DFT results

r²SCAN predicts that Li₂Ge [P6/mmm] has a cell volume of 44.28 Å³ and a number of formula units Z of 1.

vdW-DF3-opt2 gives Tb₃Fe₅O₁₂ garnet a cell volume of 1877 Å³ and a number of formula units Z of 8.